Task: estimate the revTPSS result for α-MoB2 in P6/mmm.
Answer: cell volume 26.05 Å³, number of formula units Z 1 and volume per atom 8.684 Å³

Task: estimate the r²SCAN+U result for CoK2RbO4 in I-42m, tetragonal.
Answer: cell volume V (Z = 2) 296.6 Å³ and volume per atom 18.54 Å³

Q: What does LDA give for SnIrCoMg in F-43m, cubic?
A: The volume of the unit cell (16 atoms) is 229.2 Å³.

Q: What does PET-OMAD-S (machine-learned potential) give for shandite (Pb2Ni3S2)?
A: The cell volume (hexagonal axes, 21 atoms) is 362.4 Å³.

Q: What does r²SCAN-L give for WNb4CN4 in P-6m2, hexagonal?
A: The unit-cell volume is 109.2 Å³ and the number of atoms in the cell is 10.

Task: estimate the r2SCAN result for PtSrSe2 in P2_1/c, monoclinic.
Answer: cell volume V 2083 Å³ and number of atoms in the cell 80

Q: What does r²SCAN+rVV10 give for PuBaLiSe3 in Cmcm, orthorhombic?
A: The conventional cell volume (Z = 4) is 651.8 Å³ and the volume per atom is 27.16 Å³.

Task: estimate the LDA result for ordered AgBTe1.5Se0.5 in C2, monoclinic.
Answer: unit cell volume 348.2 Å³ and number of atoms in the cell 16

Q: What does PET-OMAD-S (machine-learned potential) give for wurtzite MgSe in P63mc?
A: The unit cell volume (4 atoms) is 104.6 Å³.

Task: estimate the r²SCANh result for ordered Hg0.25Zn0.75S in Pmn2_1, orthorhombic.
Answer: unit cell volume (16 atoms) 335.5 Å³

Task: estimate the r2SCAN result for SrB2S4 in R-3, rhombohedral.
Answer: volume of the conventional unit cell (hexagonal axes) 1423 Å³ and number of atoms in the cell 63

Task: estimate the rev-vdW-DF2 result for Cs2Ca2SbBi in P4mm, tetragonal.
Answer: unit-cell volume (6 atoms) 267.1 Å³

Q: What does r²SCAN+rVV10 give for SnTiY2O6 in P-6m2, hexagonal?
A: The cell volume V (10 atoms) is 135.7 Å³.

Q: What does PBE give for VZrB2 in P4/mmm, tetragonal?
A: The unit-cell volume is 49.35 Å³ and the number of formula units Z is 1.

Task: estimate the r2SCAN result for Pb3SrO in P4/nmm, tetragonal.
Answer: cell volume V (Z = 2) 262.4 Å³

Task: estimate the PET-OMat-S (machine-learned potential) result for Al2Ga2Lu3N7 in R3m, rhombohedral.
Answer: volume of the unit cell (hexagonal axes) 460.9 Å³ and number of formula units Z 3